First-principles data

r²SCAN+rVV10 run on monoclinic Pd2SnRuTe6 in Pm, No. 6 finished: volume of the conventional unit cell = 493.4 Å³, number of formula units Z = 2
GGA-PBEsol run on orthorhombic PdCo2PtGe2 in Amm2, No. 38 finished: volume of the conventional unit cell = 160.7 Å³, number of formula units Z = 2
GGA-PBE run on orthorhombic Nb3Co4Si7 in Cmcm, No. 63 finished: volume of the conventional unit cell = 767.2 Å³, number of atoms in the cell = 56
r²SCAN run on CeGdO3F in Cmme finished: volume of the conventional unit cell = 326.6 Å³, number of formula units Z = 4, volume per atom = 13.61 Å³
GGA-PBEsol run on orthorhombic WRu2Al6 in Fmmm, No. 69 finished: volume of the conventional unit cell = 513.7 Å³, number of atoms in the cell = 36
GGA-PBE run on tetragonal CdMgCl4 in I-4, No. 82 finished: volume of the conventional unit cell = 389.0 Å³, number of formula units Z = 2, volume per atom = 32.42 Å³
r²SCAN run on trigonal RbK2GdV2O8 in P-3m1, No. 164 finished: volume of the conventional unit cell (Z = 1) = 237.0 Å³, volume per atom = 16.93 Å³
r²SCAN+U run on monoclinic MnPdF4 in P2/c, No. 13 finished: volume of the conventional unit cell = 160.1 Å³, number of atoms in the cell = 12
r²SCAN run on cubic MoAg in Pm-3m, No. 221 finished: volume of the conventional unit cell (2 atoms) = 32.74 Å³
GGA-PBEsol run on orthorhombic RuFeO3 in Amm2, No. 38 (remark: not the ground state) finished: volume of the conventional unit cell = 114.7 Å³, number of formula units Z = 2
r²SCAN run on monoclinic Y4RuCu in C2/c, No. 15 finished: volume of the conventional unit cell (24 atoms) = 611.0 Å³
r²SCAN run on orthorhombic SrEu in Cmmm, No. 65 finished: volume of the conventional unit cell = 199.1 Å³, number of atoms in the cell = 4
MACE-MPA-0 (machine-learned potential) run on tetragonal TiPdAu in I4mm, No. 107 finished: volume of the conventional unit cell (Z = 2) = 98.61 Å³
r²SCAN+rVV10 run on tetragonal Ga2SnBi2 in I4/mmm, No. 139 finished: volume of the conventional unit cell = 257.5 Å³, number of formula units Z = 2, volume per atom = 25.75 Å³
r²SCAN+rVV10 run on inverse perovskite Ti3InN finished: volume of the conventional unit cell (5 atoms) = 73.15 Å³
PET-OMat-S (machine-learned potential) run on monoclinic Sn4S2SeTe in C2/m, No. 12 finished: volume of the conventional unit cell = 440.1 Å³, number of atoms in the cell = 16